Calculated properties

We ran r2SCAN+rVV10 on the P6_3/mmc C(0001)/R-3m Bi2Se3(0001) interface (remark: this method failed a lab check: work of separation) and found that its work of separation is 0.323 J/m².

We ran r2SCAN+rVV10 on Pm-3m LaPd3(111) on P63/m Si3N4(10-10) (remark: this method failed a lab check: work of separation) and found that its work of separation is 2.35 J/m².